DFT results

Crystal	Symmetry	Case	Theory	Lattice thermal conductivity along the a axis within a single 100 nm grain [W/mK]	b-axis lattice thermal conductivity of a single 100 nm grain [W/mK]	Lattice contribution to the thermal conductivity along c within one grain of size 100 nm [W/mK]
AlVO4	No. 2	for T = 300 K	r2SCAN meta-GGA	5.5	4.8	4.1